Calculated properties

Negative charge carriers (e⁻) in chalcopyrite copper gallium selenide was studied in HSE06 with spin–orbit coupling, where its peak thermoelectric power factor per relaxation time at room temperature equals 1.3 ×10¹⁰ W/(m K² s), its peak thermoelectric power factor per relaxation time at 600 K equals 3.6 ×10¹⁰ W/(m K² s) and its peak thermoelectric power factor per relaxation time at 900 K equals 6.4 ×10¹⁰ W/(m K² s). Holes in GaTaO4 [I41md] was studied in r²SCAN with spin–orbit coupling, where its peak thermoelectric power factor per relaxation time at room temperature equals 5.7 ×10¹⁰ W/(m K² s), its peak thermoelectric power factor per relaxation time at 600 K equals 15 ×10¹⁰ W/(m K² s) and its peak thermoelectric power factor per relaxation time at 900 K equals 25 ×10¹⁰ W/(m K² s). Negative charge carriers (e⁻) in BiCuSnS$_{4}$ [Imma] was studied in HSE06 with spin–orbit coupling, where its maximum PF/τ at room temperature with a Seebeck coefficient of at least 100 μV/K in magnitude equals 2.1 ×10¹⁰ W/(m K² s) and its maximum PF/τ at 600 K with a Seebeck coefficient of at least 100 μV/K in magnitude equals 9.9 ×10¹⁰ W/(m K² s). Within r²SCAN with spin–orbit coupling, negative charge carriers (e⁻) in beryllium selenide (BeSe) [P4$_{2}$/mnm] is found to have a peak thermoelectric power factor per relaxation time at room temperature of 5.6 ×10¹⁰ W/(m K² s), a peak thermoelectric power factor per relaxation time at 600 K of 20 ×10¹⁰ W/(m K² s) and a peak thermoelectric power factor per relaxation time at 900 K of 44 ×10¹⁰ W/(m K² s).